First-principles data

Na2KPO3S [No. 8]
functional: DFT-r2SCAN
energy offset between the first and second valence bands: 0.08 eV

KRhTe2 [R-3m]
functional: r2SCAN+rVV10
energy offset between the first and second valence bands: 0.00 eV